Simulation summary

Q: What does r2SCAN+U give for Fr2CrF5 (P4/mmm)?
A: The mh (∥ ab) is 14 mₑ and the c-axis hole effective mass is 21 mₑ.

Q: What does r2SCAN + spin-orbit coupling give for ZnGa3ON3 (P1)?
A: The intrinsic σ/τ at 900 K is 0.00025 ×10¹⁸ per Ω m s.

Task: estimate the r2SCAN meta-GGA result for Cu2BeSiS4 (I-42m) (T = 600 K).
Answer: cubic-to-harmonic force ratio in percent at classical thermal displacements 25, percent 4-phonon contribution to τ⁻¹ of heat-carrying phonons 20 and percentage contribution of tunneling to thermal conductivity 6

Task: estimate the r2SCAN meta-GGA result for Sc3Au4Zn2 (C2/m).
Answer: density of states at the Fermi energy 0.52 per eV per atom

Task: estimate the r2SCAN+U and HSE06 result for Zr9VO20 (P1).
Answer: electronic contribution to the dielectric constant 4.66, ionic permittivity 17.0, refr. index 2.16, optical birefringence 0.132, below-gap reflectance 0.135 and αe 45.7 Å³ per formula unit

Task: estimate the r2SCAN meta-GGA result for La4Mg (R-3m).
Answer: reflectance at 450 nm 70 %, reflectance at 550 nm 71 %, reflectance at 633 nm 72 % and reflectance at 650 nm 72 %

Q: What does optB86b-vdW give for 4H-SnSe2 (P63mc)?
A: The magnetization M is 0.00 μ_B/atom.

Task: estimate the r2SCAN+rVV10 result for RbSH (P21/m).
Answer: band gap pressure coefficient 145 meV/GPa, theoretical derivative of the band gap with respect to ln V -2.10 eV, theoretical change in the smallest direct energy gap per unit volumetric strain -2.10 eV and B 14.5 GPa